Calculations on GeSi11 in Cm with GFN1-xTB (tight binding) yield a unit cell volume of 531.9 Å³, a number of formula units Z of 2 and a volume per atom of 22.16 Å³.

Calculations on ZrPdSi in Pnma, No. 62 with r2SCAN yield a unit cell volume (Z = 4) of 197.0 Å³ and a volume per atom of 16.42 Å³.

Calculations on RbLaSe2 in P63/mmc with r²SCAN+rVV10 yield a unit cell volume (8 atoms) of 269.1 Å³.

With PBEsol, we obtain for PbCdTe₂ in P4/mmm, No. 123 a unit cell volume of 120.8 Å³ and a number of formula units Z of 1.

Calculations on Ga₄AsP₃ in P4̄3m, No. 215 with GFN1-xTB (tight binding) yield a unit cell volume of 182.6 Å³ and a number of formula units Z of 1.

Calculations on Zr₂MnIr₂NiAl₂ in P4̄m2, No. 115 with HSE06 yield a unit cell volume of 119.4 Å³ and a number of formula units Z of 1.

Calculations on MgFeO₂ in R3̄m, No. 166 with PET-OMat-S (machine-learned potential) yield a unit cell volume (hexagonal axes) of 121.4 Å³ and a number of formula units Z of 3.

Calculations on CuMg2O2Cl in R-3m with r2SCAN yield a unit cell volume (hexagonal axes, 18 atoms) of 247.5 Å³.

Calculations on SnSi₂O₆ in C2, No. 5 with AM05 yield a unit cell volume (Z = 2) of 249.7 Å³.

Calculations on Ta2RuAl3 in P63/mmc with r2SCAN yield a unit cell volume (Z = 2) of 183.1 Å³.

Calculations on Li₂CaO₂ in P3̄m1, No. 164 with HSE06+D3 yield a unit cell volume (Z = 1) of 49.40 Å³.

Calculations on InGa₃AsSb₃ in R3m, No. 160 with r²SCAN+SOC yield a unit cell volume (hexagonal axes) of 692.8 Å³, a number of formula units Z of 3 and a volume per atom of 28.87 Å³.

With r2SCAN, we obtain for NaOsO₃ in R3̄, No. 148 a unit cell volume (hexagonal axes) of 375.6 Å³ and a number of formula units Z of 6.

With PBE, we obtain for W₂MoO₉ in Cmmm, No. 65 a unit cell volume (24 atoms) of 368.9 Å³.

Calculations on RaUO₄ in Pbcm, No. 57 with r2SCAN yield a unit cell volume of 406.3 Å³, a number of atoms in the cell of 24 and a volume per atom of 16.93 Å³.

With PBEsol, we obtain for Au₂Al₂Se₃S in P1, No. 1 a unit cell volume (8 atoms) of 167.3 Å³.